Computed values

Q: What does r²SCAN give for TaInO4 (C2/m)?
A: The rms displacement u_rms of In along [100] at T = 298 K is 0.086 angstrom, the root-mean-square displacement of indium atoms along b at 298 K is 0.067 angstrom, the square root of the c-axis mean-square displacement (MSD) of In at 298 K is 0.073 angstrom, the rms displacement u_rms of Ta along [100] at T = 298 K is 0.080 angstrom, the root-mean-square displacement of tantalum atoms along b at 298 K is 0.061 angstrom and the square root of the c-axis mean-square displacement (MSD) of Ta at 298 K is 0.069 angstrom.

Task: estimate the r2SCAN+U result for FeAg2F5 (Immm).
Answer: rms displacement u_rms of F along [100] at T = 298 K 0.137 angstrom, root-mean-square displacement of fluorine atoms along b at 298 K 0.142 angstrom and square root of the c-axis mean-square displacement (MSD) of F at 298 K 0.155 angstrom

Task: estimate the r²SCAN result for ThPd2Si2 (I4/mmm).
Answer: square root of the c-axis mean-square displacement (MSD) of Th at 298 K 0.071 angstrom, square root of the mean-square displacement (MSD) of Th along an axis normal to c at 298 K 0.069 angstrom, square root of the c-axis mean-square displacement (MSD) of Pd at 298 K 0.086 angstrom, square root of the mean-square displacement (MSD) of Pd along an axis normal to c at 298 K 0.086 angstrom, square root of the c-axis mean-square displacement (MSD) of Si at 298 K 0.075 angstrom and square root of the mean-square displacement (MSD) of Si along an axis normal to c at 298 K 0.078 angstrom

Q: What does r2SCAN+rVV10 give for ZrBa4Se6 (R-3c)?
A: The square root of the c-axis mean-square displacement (MSD) of Ba at 298 K is 0.104 angstrom, the square root of the mean-square displacement (MSD) of Ba along an axis normal to c at 298 K is 0.111 angstrom, the square root of the c-axis mean-square displacement (MSD) of Zr at 298 K is 0.084 angstrom, the square root of the mean-square displacement (MSD) of Zr along an axis normal to c at 298 K is 0.096 angstrom, the square root of the c-axis mean-square displacement (MSD) of Se at 298 K is 0.098 angstrom and the square root of the mean-square displacement (MSD) of Se along an axis normal to c at 298 K is 0.105 angstrom.

Task: estimate the r²SCAN result for Sn3Ba2O8 (C2/m).
Answer: rms displacement u_rms of O along [100] at T = 298 K 0.091 angstrom, root-mean-square displacement of oxygen atoms along b at 298 K 0.088 angstrom and square root of the c-axis mean-square displacement (MSD) of O at 298 K 0.087 angstrom

Q: What does r²SCAN give for Ni4Ti2HfSb4 (I-42m)?
A: The square root of the c-axis mean-square displacement (MSD) of Hf at 298 K is 0.064 angstrom, the square root of the mean-square displacement (MSD) of Hf along an axis normal to c at 298 K is 0.060 angstrom, the square root of the c-axis mean-square displacement (MSD) of Ti at 298 K is 0.067 angstrom, the square root of the mean-square displacement (MSD) of Ti along an axis normal to c at 298 K is 0.068 angstrom, the square root of the c-axis mean-square displacement (MSD) of Ni at 298 K is 0.070 angstrom and the square root of the mean-square displacement (MSD) of Ni along an axis normal to c at 298 K is 0.070 angstrom.

Q: What does r²SCAN give for Ca2LaNbO6 (R3)?
A: The square root of the c-axis mean-square displacement (MSD) of O at 298 K is 0.099 angstrom and the square root of the mean-square displacement (MSD) of O along an axis normal to c at 298 K is 0.093 angstrom.

Task: estimate the r²SCAN result for Ba3Al4O9 (P-1).
Answer: rms displacement u_rms of O along [100] at T = 298 K 0.101 angstrom, root-mean-square displacement of oxygen atoms along b at 298 K 0.100 angstrom and square root of the c-axis mean-square displacement (MSD) of O at 298 K 0.104 angstrom